DFT results

DFT-PBEsol predicts that tetragonal Nb3Si2 [P4/mbm] has a bulk modulus of 206 GPa.

DFT (LDA) predicts that monoclinic CaAs2O6 [C2/m] has an electron effective mass of 0.52 m_e.

TM predicts that triclinic WNbHf2C3 [P-1] (remark: doubtful: it includes the strain energy of another functional's geometry) has an energy of mixing from Hf2W2C3 and Hf2Nb2C3 in the C2/m structure of -3.451 meV/atom.

DFT-r2SCAN predicts that tetragonal MnMg7O8 [P4/mmm] (uniaxial strain ε = +1% along [110]) has a largest spin moment on one atom of 4.502 μB, a median energy of the optical transitions of 11.85 eV, an energy relative to the unstrained cell of 0.832 meV/atom and a uniaxial stress, positive in tension of 3.006 GPa.

DFT-r2SCAN predicts that rhombohedral La8O5N3 [R-3m] has a plasma frequency of 4.95 eV, a rms Fermi velocity of 7.04 ×10⁵ m/s, a resistivity times mean free path of 14.8 ×10⁻¹⁶ Ω m², a lowest plasma frequency of 4.84 eV, a highest plasma frequency of 5.00 eV and a resistivity times mean free path along best axis of 14.6 ×10⁻¹⁶ Ω m².

HSE06+SOC gives hole carriers in monoclinic ZnBa2O3 [C2/c] (remark: The holes are so heavy that they may hop rather than move in bands, which the calculation assumes) a highest power factor over relaxation time (300 K) of 13 ×10¹⁰ W/(m K² s), a highest power factor over relaxation time (600 K) of 17 ×10¹⁰ W/(m K² s) and a highest power factor over relaxation time (900 K) of 18 ×10¹⁰ W/(m K² s).

r2SCAN+U+rVV10 gives trigonal Tc2NiO8 [P-3m1] a volume of 14.9 Å³/atom.

DFT-r2SCAN predicts that Mn2GeS4 [Pnma] has a mean Bader charge (Mn) of 1.30 e, a mean Bader charge (Ge) of 1.43 e and a mean Bader charge (S) of -1.01 e.

DFT-r2SCAN gives sodalite-type Al6Cd4O12Te an electron Frohlich coupling of 1.71, an electron polaron binding of 86 meV, an electron polaron mass of 0.48 m_e, a hole Frohlich coupling of 11.3 and a mean longitudinal polar phonon of 49 meV.

DFT-HSE06 predicts that RbAg2IrBr8 [P-1] has a computed gap of one spin of 0.31 eV.

r2SCAN with HSE06 band edges predicts that interstitial H in Sr2TiO(PO4)2 [Cc] (in the growth that favours it most) (remark: further charges may be stable) has a formation energy with Fermi level in mid gap of -0.50 eV.

DFT-PBEsol predicts that MnPd2Au [P4/mmm] has a resistivity at 300 K of 3.7 μΩ cm.